First-principles data

We ran r²SCAN+rVV10 on R-3m PdCoO2(0001) on P-1 In4Sn3O12(001) (remark: this method failed a lab check: work of separation) and found that its work of separation is 2.61 J/m².
We ran r²SCAN+rVV10 on In (110) on Sr3SiO5 (101) (remark: this method failed a lab check: work of separation) and found that its work of separation is 0.87 J/m².
We ran r²SCAN+rVV10 on Ga (111) on rhombohedral GeTe (11-20) (remark: this method failed a lab check: work of separation) and found that its work of separation is 0.94 J/m².
When Lu (0001) on RuTe2 (111) is calculated with r²SCAN+rVV10 (remark: this method failed a lab check: work of separation), the work of separation is 3.11 J/m².
We ran r²SCAN+rVV10 on Im-3m W(110) on I4/mmm In(110), fit 2 and found that its work of separation is 2.79 J/m², its shortest distance across is 2.87 Å and its contact potential is 0.717 eV.
We ran r²SCAN+rVV10 on SrHCl (001) on CdO (100) and found that its work of separation is 0.38 J/m², its shortest distance across is 2.74 Å and its interface dipole is 0.15 eV.
When Pnma CaTiO3(001) on Fd-3m La2Zr2O7(110), fit 2 is calculated with r²SCAN+rVV10, the work of separation is 0.972 J/m², the shortest distance across is 2.05 Å and the interface dipole is 0.555 eV.
We ran r²SCAN+rVV10 on ScTe (10-10) on triclinic HfZrO4 (110) [baddeleyite (110)] (remark: this method failed a lab check: work of separation) and found that its work of separation is 0.69 J/m².
We ran r²SCAN+rVV10 on La2O2Te (103) on KNbO3 (010) and found that its work of separation is 1.05 J/m², its shortest distance across is 2.06 Å and its interface dipole is -0.65 eV.
We ran r²SCAN+rVV10 on Ba3P2O8 (0001) on BaO (100) and found that its work of separation is 0.45 J/m², its shortest distance across is 2.61 Å and its interface dipole is -0.66 eV.
When YZn (110) on ScNiSb (110) is calculated with r²SCAN+rVV10 (remark: this method failed a lab check: work of separation), the work of separation is 2.39 J/m².
We ran r²SCAN+rVV10 on P63/mmc V2AlC(0001) on F-43m SiGe(110) (remark: this method failed a lab check: work of separation) and found that its work of separation is 3.80 J/m².
We ran r²SCAN+rVV10 on Hf2Te (001) on rhombohedral InSe (0001) (remark: this method failed a lab check: work of separation) and found that its work of separation is 0.56 J/m².
We ran r²SCAN+rVV10 on TiC (100) on K2SnCl6 (100) (remark: this method failed a lab check: work of separation) and found that its work of separation is 0.230 J/m².
When P213 RhSi(100) on R-3m AgScO2(01-12) is calculated with r²SCAN+rVV10 (remark: this method failed a lab check: work of separation), the work of separation is 1.61 J/m².
We ran r²SCAN+rVV10 on TiC (100) on LaP (100), fit 2 (remark: this method failed a lab check: work of separation) and found that its work of separation is 0.980 J/m².
When Rh (110) on Ta3N5 (001), fit 2 is calculated with r²SCAN+rVV10 (remark: this method failed a lab check: work of separation), the work of separation is 3.21 J/m².
When Sb (0001) on YPo (100) is calculated with r²SCAN+rVV10, the work of separation is 0.512 J/m², the shortest distance across is 3.05 Å and the contact potential is 1.02 eV.
We ran r²SCAN+rVV10 on MoN (10-10) on Ba2ZnO3 (001) (remark: this method failed a lab check: work of separation) and found that its work of separation is 1.64 J/m².
We ran r²SCAN+rVV10 on I4/mcm CuAl2(101) on P63/m PrBr3(10-10) (remark: this method failed a lab check: work of separation) and found that its work of separation is 0.204 J/m².
When CuZn (110) bonded to B-type pentoxide-type Ta2O5 (111) is calculated with r²SCAN+rVV10 (remark: this method failed a lab check: a work of adhesion's change between two substrates), the work of separation is 0.61 J/m², the work of adhesion (at most twice the metal's surface energy) is 0.61 J/m² and the contact angle is 128 degrees.
When rhombohedral MoS2 (0001) on ZnO (0001)A is calculated with r²SCAN+rVV10, the work of separation is 0.606 J/m², the shortest distance across is 2.60 Å and the interface dipole is -0.198 eV.
When Ru (0001) bonded to Ga2O3 (010) (β-gallia type) is calculated with r²SCAN+rVV10 (remark: the interface didn't stay intact; this method failed a lab check: a work of adhesion's change between two substrates), the work of separation is 2.35 J/m², the work of adhesion (at most twice the metal's surface energy) is 2.35 J/m² and the contact angle is 106 degrees.
When LuNbO4 (110) on BeO (11-20) is calculated with r²SCAN+rVV10, the work of separation is 1.12 J/m², the shortest distance across is 1.61 Å and the interface dipole is -1.47 eV.
When TeO2 (110) on MgBr2 (0001) is calculated with r²SCAN+rVV10, the work of separation is 0.16 J/m², the shortest distance across is 3.40 Å and the interface dipole is 0.04 eV.
When YAlO3 (110) on rhombohedral Ga2O3 (0001) is calculated with r²SCAN+rVV10, the work of separation is 2.02 J/m², the shortest distance across is 1.87 Å and the interface dipole is -1.77 eV.
We ran r²SCAN+rVV10 on F-43m BeS(110) on Fm-3m KI(110), fit 3 and found that its work of separation is 0.452 J/m², its shortest distance across is 2.53 Å and its interface dipole is 1.28 eV.
When PtO2 (110) on HgCdTe2 (001) [zincblende (100)] is calculated with r²SCAN+rVV10, the work of separation is 1.47 J/m², the shortest distance across is 2.04 Å and the interface dipole is 2.47 eV.
When Al (100) on VB (010) is calculated with r²SCAN+rVV10, the work of separation is 3.70 J/m², the shortest distance across is 2.35 Å and the contact potential is 0.357 eV.
We ran r²SCAN+rVV10 on GeSe (001) on CdZnTe2 (100) [zincblende (110)] and found that its work of separation is 0.26 J/m², its shortest distance across is 2.48 Å and its interface dipole is -0.02 eV.
When F-43m GaP(110) on F-43m TbNiSb(110) is calculated with r²SCAN+rVV10, the work of separation is 1.48 J/m², the shortest distance across is 2.30 Å and the interface dipole is 1.15 eV.
When TaN (10-11) (P-62m) on CsPbF3 (100) is calculated with r²SCAN+rVV10 (remark: this method failed a lab check: work of separation), the work of separation is 1.25 J/m².